Computed values

LiLaTe2 (R-3m)
functional: DFT-r2SCAN
unit-cell volume (hexagonal axes): 384.3 Å³
number of atoms in the cell: 12

Os5Ru4As6 (R3)
functional: SevenNet-0 (machine-learned potential)
unit-cell volume (hexagonal axes, Z = 3): 718.4 Å³
volume per atom: 15.96 Å³

Nb3Tc4Ga2 (I4/mmm)
functional: DFT-r2SCAN
unit-cell volume: 277.7 Å³
number of atoms in the cell: 18

Pb2Ti4O9F2 (C2/m)
functional: DFT-PBEsol
unit-cell volume (Z = 2): 419.5 Å³

CoFe6 (R-3m)
functional: DFT-PBEsol
unit-cell volume (hexagonal axes): 206.7 Å³
number of formula units Z: 3
volume per atom: 9.844 Å³

V2SnC MAX phase
functional: DFT-r2SCAN
unit-cell volume: 107.9 Å³
number of formula units Z: 2

CaCu3Co4O12 (Im-3)
functional: DFT-r2SCAN
unit-cell volume: 352.0 Å³
number of formula units Z: 2

Li4AuCuSb2 (R3m)
functional: optB88-vdW
unit-cell volume (hexagonal axes): 416.3 Å³
number of atoms in the cell: 24

K2VTe3 (P-1)
functional: r2SCAN+rVV10
unit-cell volume: 439.0 Å³
number of atoms in the cell: 12

Li2Pd2B (P4/mbm)
functional: DFT-r2SCAN
unit-cell volume: 134.4 Å³
number of formula units Z: 2

HfSnPtSe6 (R3)
functional: r2SCAN+rVV10
unit-cell volume (hexagonal axes): 672.5 Å³
number of atoms in the cell: 27

ordered Hf0.5Zr0.5O2 (R-3m)
functional: DFT-PBE
unit-cell volume (hexagonal axes, 36 atoms): 393.7 Å³

CsAgO2 (C2/c)
functional: DFT-r2SCAN
unit-cell volume (16 atoms): 393.1 Å³

Sr2CaIn3Bi6 (C2/m)
functional: vdW-DF-cx
unit-cell volume (Z = 2): 730.2 Å³

CdZnSiTe4 (I-4)
functional: DFT-r2SCAN
unit-cell volume (Z = 2): 441.1 Å³

Li2CoCrO4 (C2/m)
functional: PET-OMat-S (machine-learned potential)
unit-cell volume: 138.7 Å³
number of atoms in the cell: 16
volume per atom: 8.667 Å³

Ti6CuSn2 (P-62m)
functional: DFT-PBEsol
unit-cell volume (9 atoms): 155.6 Å³

cubic CaRuO3 (Pm-3m)
functional: DFT-r2SCAN
unit-cell volume (Z = 1): 58.90 Å³

ScTi5W2Zn4 (I4/mmm)
functional: DFT-PBEsol
unit-cell volume (Z = 2): 377.4 Å³

Ba3AuSn3 (C2/m)
functional: DFT-r2SCAN
unit-cell volume (28 atoms): 1013 Å³

HfTi2C3 (P3m1)
functional: MACE-MPA-0 (machine-learned potential)
unit-cell volume (Z = 1): 83.86 Å³
volume per atom: 13.98 Å³

TaRu2Co (P4/mmm)
functional: DFT-r2SCAN
unit-cell volume: 54.49 Å³
number of atoms in the cell: 4

Sc3PbC (Pm-3m)
functional: rev-vdW-DF2
unit-cell volume: 93.82 Å³
number of atoms in the cell: 5
volume per atom: 18.76 Å³

RbKS (P4/nmm)
functional: DFT-HSE06
unit-cell volume: 204.4 Å³
number of atoms in the cell: 6